[HSE] amorphous Si–N–O (40 at.% Si, 40 at.% N and 20 at.% O), Si-site Al (Al(Si)), mean over sites (remark: this method missed its lab check in oxides; a learned potential made the glass; only 2 of 6 sites gave a value): vertical transition level (0 → -1) relative to the valence band maximum = 2.13 eV, 0 → -1 charge transition level below the conduction band bottom, atoms fixed in the relaxed structure of charge state 0 = 2.83 eV
[HSE] amorphous Ti–O (33.3 at.% Ti and 66.7 at.% O), O-site Br (Br(O)), mean over sites (remark: this method missed its lab check; a learned potential made the glass; only 1 of 6 sites gave a value): vertical transition level (+1 → 0) relative to the valence band maximum = 4.05 eV, +1 → 0 charge transition level below the conduction band bottom, atoms fixed in the relaxed structure of charge state +1 = 0.22 eV
[HSE] amorphous Ge–O (33.3 at.% Ge and 66.7 at.% O), Ge-site C (C(Ge)), mean over sites (remark: this method missed its lab check; a learned potential made the glass; only 2 of 6 sites gave a value): vertical transition level (-1 → -2) relative to the valence band maximum = 5.76 eV, -1 → -2 charge transition level below the conduction band bottom, atoms fixed in the relaxed structure of charge state -1 = -0.52 eV